Simulation summary

HSE06+BSE gives C8H16N2O8S2 [P-1, No. 2] (at a pressure of 4.5 GPa) an electron–hole binding energy of the lowest direct excitonic state of 2.149 eV.